Calculated properties

tetragonal In-Al compound In₈Al (I4/mmm, #139) by DFT-r2SCAN -> net magnetization 0.0 μB/atom
monoclinic V-Pd compound V₃Pd₇ (C2/m, #12), antiferromagnetic order between adjacent (010) planes by DFT (LDA) -> net magnetization 0.0 μB/atom
tetragonal potassium manganese phosphide (KMnP) (P4/nmm, #129) by DFT-r2SCAN -> net magnetization 0.0 μB/atom
orthorhombic Fe₂SrOS₂ (Pmmn, #59) by DFT-r2SCAN -> net magnetization 0.0 μB/atom
CrNi12In3 (P4/mmm) by DFT-r2SCAN -> net magnetization 0.0 μB/atom
orthorhombic cesium rubidium titanium bromide (Cs₂RbTiBr₆) (Pmmn, #59) by r2SCAN+U+rVV10 -> net magnetization 0.1 μB/atom
cubic calcium rhodium oxide (CaRh₃O₄) (Pm3̄n, #223) by DFT-r2SCAN -> net magnetization 0.1 μB/atom
orthorhombic strontium copper oxide (SrCu₃O₄) (Cmmm, #65), -1.5% uniaxial strain parallel to [010] by DFT-PBEsol -> net magnetization 0.0 μB/atom
1T-VSe₂ (P3̄m1, #164), +4.5% shear, axes [11̄00] and [112̄0] by r2SCAN+rVV10 -> net magnetization 0.4 μB/atom
Ba3Sn2P4 (P21/c) by r2SCAN+rVV10 -> net magnetization 0.0 μB/atom
cubic Mn-Au-Cu-Al compound MnAuCuAl (F4̄3m, #216) by TASK -> net magnetization 1.0 μB/atom
hexagonal Co-Ni-Ir compound Co₉NiIr₂ (P6̄2m, #189) by DFT-HSE06 (remark: doubtful: the run may have ended in a false, metastable or unconverged electronic or spin state) -> net magnetization 1.6 μB/atom
orthorhombic barium copper scandium oxide (Ba₄Cu₂Sc₂O₉) (Fmmm, #69) by r2SCAN+U -> net magnetization 0.0 μB/atom
orthorhombic Ti-Nb-Pt compound TiNbPt₂ (Cmmm, #65) by DFT-r2SCAN -> net magnetization 0.0 μB/atom
tetragonal magnesium zinc sulfide (MgZnS₂) (P4̄m2, #115) by DFT-r2SCAN -> net magnetization 0.0 μB/atom
tetragonal Ba-Au compound Ba₄Au (I4₁/amd, #141) by DFT-r2SCAN -> net magnetization 0.1 μB/atom
orthorhombic strontium cerium copper telluride (SrCeCuTe₃) (Cmcm, #63) by r2SCAN+rVV10 -> net magnetization 0.0 μB/atom
hexagonal scandium copper gold carbide (Sc₄CuAuC₂) (P6̄m2, #187) by DFT-r2SCAN -> net magnetization 0.1 μB/atom
rhombohedral U₃K₃GeS₈ (R3̄m, #166) by r2SCAN+rVV10 -> net magnetization 0.5 μB/atom
orthorhombic chromium phosphide (CrP) (Pnma, #62) by DFT-r2SCAN -> net magnetization 0.0 μB/atom
Heusler FeCo₂Ge (Fm3̄m, #225) by DFT-r2SCAN -> net magnetization 1.5 μB/atom [experiment: saturation moment per atom 1.43 μB (L2_1)]
monoclinic V₂WS₂Se₄ (Cm, #8) by rVV10 -> net magnetization 0.1 μB/atom
tetragonal zirconium germanide (Zr₃Ge) (P4₂/n, #86) by DFT-r2SCAN -> net magnetization 0.0 μB/atom
orthorhombic iron palladium telluride (FePd₂Te₂) (Ibam, #72) by DFT-r2SCAN -> net magnetization 0.6 μB/atom